| Crystal | Space group | System | observed | Method | Electronic heat capacity coefficient γ [mJ/(mol K²)] |
|---|---|---|---|---|---|
| TaCoSi (tantalum cobalt silicide) | Cmcm | - | - | PBEsol+DMFT | 5.352 |
| NiPdSi (nickel palladium silicide) | P4/nmm | - | - | PBEsol+DMFT | 1.026 |
| TiV2C2 | Immm | - | - | PBEsol+DMFT | 5.005 |
| L10 CoPt | P4/mmm | uniaxially strained by +1.2% along [110] | - | PBEsol+DMFT | 44.96 |
| D019 MoIr₃ (0001) surface | - | thickness t = 4.4 Å | - | PBEsol+DMFT | 10.752 |
| Ta₃TiRu₂Rh₂Co₄Al₄ | Fmm2 | - | - | PBEsol+DMFT | 67.15 |
| Pd-Co-In compound PdCoIn₄ | P4/mmm | - | - | PBEsol+DMFT | 11.370 |
| Hf₄NbS₈Te₂ | P3m1 | uniaxially strained by -1% along [112̄0] | - | PBEsol+DMFT | 13.28 |
| Nb-Co-Ni-Al compound NbCoNiAl | F4̄3m | biaxially strained by -1.5% in the (001) plane | - | PBEsol+DMFT | 18.556 |
| RuCuAl3 | I4mm | +6.75% shear strain between [110] and [001] | - | PBEsol+DMFT | 3.155 |
| Ni₆Al₅Ge (nickel aluminum germanide) | Cmmm | - | - | PBEsol+DMFT | 10.86 |
| TiMo₂SSe₅ | P3m1 | - | - | PBEsol+DMFT | 8.982 |
| TaV₂Si₆ (tantalum vanadium silicide) | C222 | - | - | PBEsol+DMFT | 14.643 |
| Hf-V-Co compound Hf₂V₃Co | R3̄m | - | - | PBEsol+DMFT | 11.562 |
| W-Ru compound WRu | Pmma | - | - | PBEsol+DMFT | 4.598 |
| Fe₂Ge (iron germanide) | - | (110) film, roughly 11 angstroms thick | - | PBEsol+DMFT | 87.09 |
| YRu₂CP | Cmcm | - | - | PBEsol+DMFT | 4.115 |
| Ti-Ni-Al compound TiNi₂Al | Fm3̄m | - | Sommerfeld coefficient 13.368 mJ/(mol K²) (Heusler) | PBEsol+DMFT | 10.036 |
| Rh8Pd | I4/mmm | - | - | PBEsol+DMFT | 36.117 |
| Nb-Zr compound NbZr₃ | Pmm2 | - | Nb0.25Zr0.75 (alloy, Im-3m): Sommerfeld coefficient 6.7 mJ/(mol K²) (polycrystal, arc-melted, annealed at 1000 C) | PBEsol+DMFT | 10.556 |
| Zr-V-W compound ZrVW₂ | P4/mmm | using the NbVW₂ cell parameters | - | PBEsol+DMFT | 11.708 |
| Ni₃AgSn₂Sb (nickel silver tin antimonide) | Cm | (010) facet, thickness t = 4.1 Å | - | PBEsol+DMFT | 11.704 |
| FeSi-type manganese monosilicide (MnSi) | - | - | Sommerfeld coefficient 36.4 mJ/(mol K²) (heat capacity) | PBEsol+DMFT | 12.840 |
| TiVS₃Se | Pm | - | - | PBEsol+DMFT | 16.650 |
| Ni3Cu4 | C2/m | (001) surface, 10.4 Å film | - | PBEsol+DMFT | 48.440 |
| OsPd8 | I4/mmm | - | - | PBEsol+DMFT | 26.532 |
| Cr-Fe compound Cr₂Fe | Fmmm | - | - | PBEsol+DMFT | 46.68 |
| MnFe2Co | I4/mmm | - | - | PBEsol+DMFT | 36.628 |
| dicobalt nitride (Co2N) | Pnnm | [010], [100] shear strain component = +3.6% | - | PBEsol+DMFT | 14.688 |
| Ta2NbMo3 | P4/mmm | - | - | PBEsol+DMFT | 9.066 |
| CdTa2Mo | P4/mmm | - | - | PBEsol+DMFT | 3.352 |
| CaNbO3 | R-3m | - | - | PBEsol+DMFT | 4.055 |